Computed values

Calculations on Mn2Ag3Cl8 (C2/m) with r2SCAN+U+rVV10 yield a mean Bader basin volume (Ag) of 18.1 Å³, a mean Bader basin volume (Mn) of 11.2 Å³ and a mean Bader basin volume (Cl) of 27.2 Å³.
With r2SCAN+rVV10, we obtain for Tl2CuI3 (Pnnm) a mean Bader basin volume (Tl) of 30.4 Å³, a mean Bader basin volume (Cu) of 14.3 Å³ and a mean Bader basin volume (I) of 41.9 Å³.